Simulation summary

When GeTe2 (space group Pa-3) is calculated with r2SCAN meta-GGA, the calculated density is 5.817 g/cc, the ⟨d_NN⟩ is 2.864 angstrom, the cell parameter a is 7.207 angstrom and the Ge-site bond length averaged over the 6 nearest neighbours is 3.022 angstrom.
We ran r2SCAN+rVV10 on PdTa2Se6 (space group No. 12) and found that its calculated density is 7.79 g/cc, its decomposition energy (negative if stable) is -14 meV/atom, its cohesive energy is 4.93 eV per atom and its density of states at the Fermi level is 0.14 per eV per atom.
We ran rev-vdW-DF2 on GaInS3 (space group No. 36) and found that its calculated density is 4.13 g/cc and its decomposition energy (negative if stable) is -7 meV/atom.
When Ag6LiF12 (space group No. 148) is calculated with r2SCAN meta-GGA, the calculated density is 5.54 g/cc, the decomposition energy (negative if stable) is 48 meV/atom, the cohesive energy is 2.99 eV per atom and the density of states at the Fermi level is 0.37 per eV per atom.
We ran r2SCAN+rVV10 on non-crystalline Se-Sb (11 at.% Sb, balance Se) and found that its mass density (ρ) is 4.496 g/cc, its elastic modulus is 13.570 GPa and its average bond length d_avg is 2.456 angstrom.
We ran r2SCAN meta-GGA on Ga2SiO5 (space group No. 62) and found that its calculated density is 4.57 g/cc, its decomposition energy (negative if stable) is 18 meV/atom and its cohesive energy is 5.49 eV per atom.
When vanadium(IV) oxide (VO2) (space group No. 15) is calculated with r2SCAN+U, the calculated density is 3.85 g/cc. Experiment gives VO2 (monoclinic, P21/c) a density of 4.65 g/cm³ (X-ray density).
We ran r2SCAN meta-GGA on Mn3MoN4 (space group P3m1) and found that its calculated density is 6.84 g/cc, its decomposition energy (negative if stable) is 7 meV/atom, its cohesive energy is 4.92 eV per atom and its density of states at the Fermi level is 0.10 per eV per atom.
We ran r2SCAN meta-GGA on Mn4LuCaSi4 (space group No. 123) and found that its calculated density is 5.41 g/cc, its decomposition energy (negative if stable) is 19 meV/atom, its cohesive energy is 4.33 eV per atom and its density of states at the Fermi level is 0.55 per eV per atom.
When VTiLiN3 (space group No. 44) is calculated with GGA-PBEsol, the calculated density is 4.78 g/cc, the decomposition energy (negative if stable) is 32 meV/atom and the density of states at the Fermi level is 0.30 per eV per atom.
We ran r2SCAN meta-GGA on CuNi2FeN (space group No. 123) and found that its calculated density is 7.97 g/cc.
We ran r2SCAN meta-GGA on BiTi11N11 (space group I4/mmm) and found that its calculated density is 6.06 g/cc, its decomposition energy (negative if stable) is 38 meV/atom, its cohesive energy is 6.45 eV per atom and its density of states at the Fermi level is 0.40 per eV per atom.
We ran r2SCAN+rVV10 on bismuth oxysulphide (Bi2O2S) (space group No. 139) and found that its calculated density is 9.16 g/cc and its cohesive energy is 3.89 eV per atom.
We ran r2SCAN+rVV10 on non-crystalline ITZO (In:Sn:Zn = 64:31:5) (remark: a learned potential made the glass) and found that its mass density (ρ) is 6.737 g/cc, its elastic modulus is 106.682 GPa, its average cation CN is 5.698, its average bond length d_avg is 2.127 angstrom and its energy of formation ΔE_f is -1.762 eV per atom.
We ran r2SCAN+rVV10 on zinc tin antimonide (ZnSnSb2) (space group No. 51) and found that its calculated density is 5.70 g/cc, its decomposition energy (negative if stable) is 35 meV/atom, its cohesive energy is 2.73 eV per atom and its density of states at the Fermi level is 0.05 per eV per atom. Experiment gives ZnSnSb2 (sphalerite, F-43m) a density of 5.67 g/cm³.
When Fe2Nb (space group No. 227) is calculated with r2SCAN+rVV10, the calculated density is 8.38 g/cc, the decomposition energy (negative if stable) is 6 meV/atom, the cohesive energy is 5.56 eV per atom and the density of states at the Fermi level is 1.07 per eV per atom.
When MgTlCs2Br6 (space group No. 225) is calculated with r2SCAN+rVV10, the calculated density is 4.72 g/cc, the cohesive energy is 3.00 eV per atom and the density of states at the Fermi level is 0.27 per eV per atom.
When non-crystalline Hf-Ti-Sc-O (cation ratio Hf:Ti:Sc = 35:34:31) is calculated with r2SCAN+rVV10 (remark: a learned potential made the glass), the mass density (ρ) is 6.03 g/cc.
When Hf5Sb3N (space group No. 193) is calculated with r2SCAN meta-GGA, the calculated density is 12.36 g/cc, the decomposition energy (negative if stable) is 79 meV/atom, the cohesive energy is 5.72 eV per atom and the density of states at the Fermi level is 0.58 per eV per atom.
When PbSbTe (space group No. 156) is calculated with r2SCAN+rVV10, the calculated density is 7.58 g/cc, the decomposition energy (negative if stable) is 63 meV/atom and the cohesive energy is 3.06 eV per atom.
We ran r2SCAN meta-GGA on tin monocarbide (SnC) (space group No. 115) and found that its calculated density is 6.072 g/cc, its ⟨d_NN⟩ is 2.030 angstrom, its cell parameter a is 2.929 angstrom, its unit-cell parameter c is 16.66 angstrom and its Sn-site bond length averaged over the 2 nearest neighbours is 2.248 angstrom.
When LaCuS2O8 (space group No. 164) is calculated with r2SCAN meta-GGA (remark: elastically unstable), the calculated density is 4.01 g/cc.
When amorphous Si48Y36Ta16 oxide is calculated with a learned potential, the mass density (ρ) is 4.283 g/cc, the atomic density is 71.358 atoms/nm³ and the average cation coordination is 5.183.
When Ti3WN6 (space group Ia-3) is calculated with r2SCAN meta-GGA, the calculated density is 6.43 g/cc and the cohesive energy is 6.31 eV per atom.